Task: estimate the r2SCAN result for a neutral oxygen vacancy (V_O) (site 3 of 4) in TiHf2NbO8 (space group P1, #1) (36-site supercell).
Answer: density of states within about 0.4 eV of the Fermi energy 0.253 states/eV per atom, spin polarization near E_F 55.55 %, net spin magnetisation per cell 2.902 μ_B and maximum site-projected spin moment 0.849 μ_B

Q: What does PBEsol give for MgY2Ni9 (space group R3m, #160)?
A: The density of states within about 0.4 eV of the Fermi energy is 1.019 states/eV per atom, the spin polarization near E_F is -15.41 %, the G_H is 66.85 GPa, the polycrystalline Young's modulus (Hill) is 174.9 GPa, the single-crystal elastic constant C11 is 243.4 GPa and the single-crystal elastic constant C12 is 115.1 GPa.

Task: estimate the PBEsol result for chromium-site manganese (Mn_Cr) in Ta2CrB2 (space group P4/mbm, #127) (1/6 substitution).
Answer: density of states within about 0.4 eV of the Fermi energy 0.335 states/eV per atom

Q: What does TASK give for Cr2Sn3Si (space group C2) (remark: not the ground state)?
A: The density of states within about 0.4 eV of the Fermi energy is 0.489 states/eV per atom, the spin polarization near E_F is 15.56 % and the maximum site-projected spin moment is 3.610 μ_B.

Task: estimate the r2SCAN result for zirconium-site cadmium (Cd_Zr) in beta-ZrSi (x_Cd = 8.33%).
Answer: density of states within about 0.4 eV of the Fermi energy 0.369 states/eV per atom

Q: What does PBEsol give for Pd4Cu (space group Fmmm)?
A: The density of states within about 0.4 eV of the Fermi energy is 1.419 states/eV per atom.

Q: What does r²SCAN+rVV10 give for La4Ni3O8 (space group Fmmm) (remark: doubtful: a missing or small moment may come from starting with too little spin, or none)?
A: The density of states within about 0.4 eV of the Fermi energy is 0.219 states/eV per atom.

Q: What does LDA give for TaMn4Zn (space group F-43m, #216)?
A: The density of states within about 0.4 eV of the Fermi energy is 1.287 states/eV per atom.